First-principles data

lithium barium indium phosphide LiBaInP2 (C2/c) by DFT-PBE → magnetic moment 0.00 μ_B/atom